DFT results

formula & symmetry & method & remark & result \\
\hline
In5GaSe4S2 & #8 & PET-OMat-S+D3(BJ) (machine-learned potential) & - & conventional cell volume 660.5 Å³; number of atoms in the cell 24 \\
Pb3Mg2Se2Te3 & #71 & GGA-PBEsol & - & conventional cell volume (20 atoms) 571.7 Å³ \\
MgAs2O6 & #113 & MACE-MPA-0 (machine-learned potential) & - & conventional cell volume (Z = 2) 185.4 Å³ \\
CaCdHg6S8 & P-42m & GGA-PBEsol & - & conventional cell volume 407.3 Å³; number of atoms in the cell 16; volume per atom 25.45 Å³ \\
InSbTe4 & Cmmm & MACE-MPA-0 (machine-learned potential) & - & conventional cell volume (Z = 2) 440.4 Å³; volume per atom 36.70 Å³ \\
VCo3 & P63/mmc & optB86b-vdW & - & conventional cell volume 253.9 Å³; number of formula units Z 6; volume per atom 10.58 Å³ \\
ordered In0.5Al0.5Sb & #156 & MACE-MPA-0 (machine-learned potential) & - & conventional cell volume (4 atoms) 131.9 Å³; volume per atom 32.96 Å³ \\
GeTi2O6 & C2 & GGA-PBEsol & - & conventional cell volume (Z = 2) 307.9 Å³; volume per atom 17.11 Å³ \\
lithium thiogallate (LiGaS2) & #115 & PET-MAD-S 1.6+D3(BJ) (machine-learned potential) & - & conventional cell volume (Z = 1) 77.45 Å³ \\
TaSbV2O10 & #75 & SevenNet-l3i5 (machine-learned potential) & doubtful & conventional cell volume 189.9 Å³; number of atoms in the cell 14; volume per atom 13.57 Å³ \\
YScAl6 & #187 & r²SCAN+SOC & - & conventional cell volume (8 atoms) 147.8 Å³ \\
RbK3Tl4Cl8 & #166 & r²SCAN+rVV10 & - & conventional cell volume (hexagonal axes) 1532 Å³; number of formula units Z 3 \\
Ge2Si5C & #35 & GFN1-xTB (tight binding) & - & conventional cell volume 316.5 Å³; number of atoms in the cell 16 \\
Fr2Cu2TiTe4 & #21 & r²SCAN+D3(BJ) & - & conventional cell volume 591.4 Å³; number of atoms in the cell 18 \\
BaGdCuTe3 & #63 & r²SCAN & - & conventional cell volume (24 atoms) 766.8 Å³; volume per atom 31.95 Å³ \\
L10 CoPt & #123 & GGA-PBE & - & conventional cell volume 26.98 Å³; number of formula units Z 1; volume per atom 13.49 Å³ \\
NaGaPH & #156 & r²SCAN & - & conventional cell volume (4 atoms) 68.77 Å³ \\
B3 zinc oxide & - & PW91 & - & conventional cell volume 97.75 Å³; number of atoms in the cell 8 \\
Zn2SO & #8 & PET-OMat-S+D3(BJ) (machine-learned potential) & - & conventional cell volume (Z = 6) 369.8 Å³ \\
PtTe4 & C2/m & r²SCAN+D4 & - & conventional cell volume (10 atoms) 311.8 Å³ \\
ordered SrTe0.25S0.75 & #221 & PBEsol+D3(BJ) & - & conventional cell volume (8 atoms) 225.2 Å³; volume per atom 28.15 Å³ \\
hafnium germanate (HfGeO4) & #65 & MACE-MPA-0+D3(BJ) (machine-learned potential) & - & conventional cell volume 132.3 Å³; number of formula units Z 2 \\
Nb9WO25 & #85 & r²SCAN+U & - & conventional cell volume (70 atoms) 966.7 Å³; volume per atom 13.81 Å³ \\
Cu2SiTe3 & Cc & r²SCAN & - & conventional cell volume 623.8 Å³; number of atoms in the cell 24; volume per atom 25.99 Å³ \\